ordered Hf₀.₅Zr₀.₅O₂ in Pc, V_Hf–Hᵢ, ordered alloy | HSE (remark: v_Hf–H_i(-5) may not be converged; shallow levels aren't counted) | lowest stable net charge -5 e
Si₂N₂O in Cmc2₁, Al_Si–V_N | HSE (remark: Al_Si–v_N can rearrange into a lower defect; shallow levels aren't counted) | lowest stable net charge -2 e
tetragonal SrTiO3 in I4/mcm, Mg on Ti's site | HSE (remark: sensitive to the host's soft mode; the perfect host can distort, which the reference lacks; shallow levels aren't counted) | lowest stable net charge -2 e
InGaZnO4 in P2/m, Mg on Zn's site next to a vacancy of Ga, an ordered alloy | HSE (remark: shallow levels aren't counted) | lowest stable net charge -3 e
ZrSiO4 in I41/amd, Al on Si's site next to La on Zr's site | HSE (remark: shallow levels aren't counted) | lowest stable net charge -2 e
Ge, Ga_Ge–Ga_Ge | HSE (remark: shallow levels aren't counted) | lowest stable net charge -2 e